DFT results

Ag2BaSnSe4(001)/GeSe(100) junction by r2SCAN+rVV10 with HSE06 band edges -> valence offset (film less substrate) 0.19 eV, conduction offset (film less substrate) -0.27 eV
R-3m RbNdSe2(10-14) on Fd-3m Ge(100) by r2SCAN+rVV10 with HSE06 band edges (remark: 4f levels left out) -> valence offset (film less substrate) -1.69 eV, conduction offset (film less substrate) 0.151 eV
orthorhombic Sb$_{2}$Se$_{3}$ (100) covered by cubic NaBr (100) by r2SCAN+rVV10 with HSE06 band edges -> valence offset (film less substrate) -1.40 eV, conduction offset (film less substrate) 2.59 eV
cubic InP (110) covered by antifluorite K$_{2}$S (110) by r2SCAN+rVV10 with HSE06 band edges -> valence offset (film less substrate) -1.19 eV, conduction offset (film less substrate) 0.783 eV
I4/m Ba2CaWO6(110) on I-42d AgAlSe2(101) by r2SCAN+rVV10 with HSE06 band edges -> valence offset (film less substrate) -2.54 eV, conduction offset (film less substrate) -0.61 eV
rhombohedral Ba$_{3}$As$_{2}$O$_{8}$ (0001) covered by trigonal SnSe$_{2}$ (0001) by r2SCAN+rVV10 with HSE06 band edges -> valence offset (film less substrate) -0.03 eV, conduction offset (film less substrate) -5.03 eV
tetragonal ZnSiAs$_{2}$ (100) covered by cubic AlAs (100), coincidence cell 4 by r2SCAN+rVV10 with HSE06 band edges (remark: not checked against measurements) -> valence offset (film less substrate) -0.43 eV, conduction offset (film less substrate) -0.15 eV
F-43m CdSe(110) on F-43m TiCoSb(110) by r2SCAN+rVV10 with HSE06 band edges -> valence offset (film less substrate) -1.17 eV, conduction offset (film less substrate) -1.18 eV
Pmn21 Cu2CdSiSe4(110) on R-3 ScCl3(0001) by r2SCAN+rVV10 with HSE06 band edges -> valence offset (film less substrate) 3.50 eV, conduction offset (film less substrate) -0.07 eV
R-3m RbLuS2(0001) on P63/mmc MoSe2(0001) by r2SCAN+rVV10 with HSE06 band edges -> valence offset (film less substrate) 0.764 eV, conduction offset (film less substrate) 2.60 eV
trigonal Mg$_{3}$Nb$_{6}$O$_{11}$ (10$\bar{1}$0) covered by orthorhombic PbZrO$_{3}$ (011) by r2SCAN+rVV10 with HSE06 band edges -> valence offset (film less substrate) -2.47 eV, conduction offset (film less substrate) -0.12 eV
rhombohedral KYS$_{2}$ (0001) covered by PbFCl-type LaSF (001) by r2SCAN+rVV10 with HSE06 band edges -> valence offset (film less substrate) -2.34 eV, conduction offset (film less substrate) -3.24 eV
cubic GaAs (110) covered by rhombohedral RbSmSe$_{2}$ (10$\bar{1}$1) by r2SCAN+rVV10 with HSE06 band edges (remark: 4f levels left out) -> valence offset (film less substrate) -0.120 eV, conduction offset (film less substrate) 1.09 eV
hexagonal BeO (10$\bar{1}$0) covered by trigonal CaMg$_{2}$N$_{2}$ (10$\bar{1}$1) by r2SCAN+rVV10 with HSE06 band edges -> valence offset (film less substrate) 4.02 eV, conduction offset (film less substrate) -2.27 eV
β-ZrMo$_{2}$O$_{8}$ (20$\bar{1}$) covered by rhombohedral RbPrSe$_{2}$ (0001) by r2SCAN+rVV10 with HSE06 band edges (remark: 4f levels left out) -> valence offset (film less substrate) 3.91 eV, conduction offset (film less substrate) 2.09 eV
P-6m2 GaSe(0001) on Cmc21 K2Se3(110) by r2SCAN+rVV10 with HSE06 band edges -> valence offset (film less substrate) -0.518 eV, conduction offset (film less substrate) -0.221 eV